Simulation summary

| crystal | space group | method | unit cell volume [Å³] | number of formula units Z |
|---|---|---|---|---|
| Pu2O2Se | P-3m1, trigonal | DFT (r2SCAN) | 94.80 | 1 |